formula & space group & theory & mean Bader charge (Li) [e] & mean Bader charge (Lu) [e] & mean Bader charge (C) [e] & mean Bader charge (N) [e] \\
\hline
LiLu(CN$_2$)$_2$ & Pbcn & r2SCAN & 0.92 & 2.19 & 1.79 & -1.67 \\